First-principles data

- SrCa2LaPd (space group No. 123): r2SCAN meta-GGA colour CIELAB (L*) 82, colour CIELAB (a*) -6, colour CIELAB (b*) 8, colour CIELAB (C*) 10
- Ta2VW3 (space group No. 123): r2SCAN meta-GGA colour CIELAB (L*) 78, colour CIELAB (a*) 1, colour CIELAB (b*) 0.00, colour CIELAB (C*) 1
- V5MoSb2 (space group No. 115): r2SCAN meta-GGA colour CIELAB (L*) 83, colour CIELAB (a*) 1, colour CIELAB (b*) 1, colour CIELAB (C*) 1
- Zr4PdAs (space group No. 124): r2SCAN meta-GGA colour CIELAB (L*) 80, colour CIELAB (a*) -1, colour CIELAB (b*) 7, colour CIELAB (C*) 7
- La2Pd4Sn3 (space group Cmce): r2SCAN meta-GGA colour CIELAB (L*) 76, colour CIELAB (a*) 1, colour CIELAB (b*) 6, colour CIELAB (C*) 6
- La2Ir2Ge2C (space group No. 12): r2SCAN meta-GGA colour CIELAB (L*) 73, colour CIELAB (a*) 1, colour CIELAB (b*) 2, colour CIELAB (C*) 2
- Hf4In2CP (space group No. 164): r2SCAN meta-GGA colour CIELAB (L*) 76, colour CIELAB (a*) 1, colour CIELAB (b*) 2, colour CIELAB (C*) 2
- MgGa2Al (space group Pnma): r2SCAN meta-GGA colour CIELAB (L*) 91, colour CIELAB (a*) -1, colour CIELAB (b*) -2, colour CIELAB (C*) 2
- La4ZnAl3 (space group No. 166): r2SCAN meta-GGA colour CIELAB (L*) 82, colour CIELAB (a*) 0.00, colour CIELAB (b*) -7, colour CIELAB (C*) 7
- Sr2YPdO6 (space group No. 225): r2SCAN meta-GGA colour CIELAB (L*) 45, colour CIELAB (a*) 0.00, colour CIELAB (b*) -11, colour CIELAB (C*) 11
- Y3PdTe2 (space group C2/m): r2SCAN+rVV10 colour CIELAB (L*) 59, colour CIELAB (a*) -1, colour CIELAB (b*) -9, colour CIELAB (C*) 9
- Au6GaGe (space group P-1): r2SCAN meta-GGA colour CIELAB (L*) 85, colour CIELAB (a*) 0.00, colour CIELAB (b*) 2, colour CIELAB (C*) 2
- Pt4Au (space group R-3m): r2SCAN meta-GGA colour CIELAB (L*) 88, colour CIELAB (a*) 0.00, colour CIELAB (b*) 3, colour CIELAB (C*) 3
- Pt2Ag5Au4 (space group No. 10): r2SCAN meta-GGA colour CIELAB (L*) 83, colour CIELAB (a*) -1, colour CIELAB (b*) 5, colour CIELAB (C*) 5
- Sc2RuCuGa4 (space group No. 38): r2SCAN meta-GGA colour CIELAB (L*) 77, colour CIELAB (a*) 3, colour CIELAB (b*) 1, colour CIELAB (C*) 3
- TaNbW (space group No. 12): r2SCAN meta-GGA colour CIELAB (L*) 78, colour CIELAB (a*) 1, colour CIELAB (b*) 2, colour CIELAB (C*) 2
- Mg5Rh2 (space group No. 72): r2SCAN meta-GGA colour CIELAB (L*) 85, colour CIELAB (a*) -1, colour CIELAB (b*) 10, colour CIELAB (C*) 10
- SrMgAgAu2 (space group No. 119): r2SCAN meta-GGA colour CIELAB (L*) 86, colour CIELAB (a*) -6, colour CIELAB (b*) 3, colour CIELAB (C*) 7
- Ti2CoGa2 (space group No. 141): r2SCAN meta-GGA colour CIELAB (L*) 78, colour CIELAB (a*) 2, colour CIELAB (b*) 1, colour CIELAB (C*) 2
- Hf5Ni2Pt (space group No. 72): r2SCAN meta-GGA colour CIELAB (L*) 78, colour CIELAB (a*) 3, colour CIELAB (b*) 6, colour CIELAB (C*) 6
- GdP (space group Fm-3m): r2SCAN meta-GGA colour CIELAB (L*) 66, colour CIELAB (a*) 2, colour CIELAB (b*) 0.00, colour CIELAB (C*) 2
- Fe2NiAuN (space group No. 123): r2SCAN meta-GGA colour CIELAB (L*) 76, colour CIELAB (a*) -1, colour CIELAB (b*) 4, colour CIELAB (C*) 4
- Y2Ni2In (space group No. 127): r2SCAN meta-GGA colour CIELAB (L*) 79, colour CIELAB (a*) 2, colour CIELAB (b*) 2, colour CIELAB (C*) 3
- Ca2Pt3Cu (space group No. 194): r2SCAN meta-GGA colour CIELAB (L*) 77, colour CIELAB (a*) 2, colour CIELAB (b*) -2, colour CIELAB (C*) 3
- Sc4Ru2PtSn (space group No. 166): r2SCAN meta-GGA colour CIELAB (L*) 69, colour CIELAB (a*) 1, colour CIELAB (b*) -1, colour CIELAB (C*) 1
- ordered Mg0.5Zn0.5Au (space group No. 225): r2SCAN meta-GGA colour CIELAB (L*) 91, colour CIELAB (a*) -4, colour CIELAB (b*) -4, colour CIELAB (C*) 6
- BaIrIn (space group No. 12): r2SCAN meta-GGA colour CIELAB (L*) 70, colour CIELAB (a*) 5, colour CIELAB (b*) 0.00, colour CIELAB (C*) 5
- ordered Hf0.5Zr1.5Ni (space group No. 42): r2SCAN meta-GGA colour CIELAB (L*) 82, colour CIELAB (a*) 0.00, colour CIELAB (b*) 6, colour CIELAB (C*) 6
- Mg5Au2 (space group No. 15): r2SCAN meta-GGA colour CIELAB (L*) 91, colour CIELAB (a*) 2, colour CIELAB (b*) 1, colour CIELAB (C*) 2
- Li4P3 (space group No. 62): r2SCAN meta-GGA colour CIELAB (L*) 54, colour CIELAB (a*) 11, colour CIELAB (b*) -4, colour CIELAB (C*) 11
- CmPd3 (space group Pm-3m): r2SCAN meta-GGA colour CIELAB (L*) 70, colour CIELAB (a*) -3, colour CIELAB (b*) -9, colour CIELAB (C*) 10
- SrAu2Sn2 (space group No. 12): r2SCAN meta-GGA colour CIELAB (L*) 75, colour CIELAB (a*) 5, colour CIELAB (b*) -6, colour CIELAB (C*) 8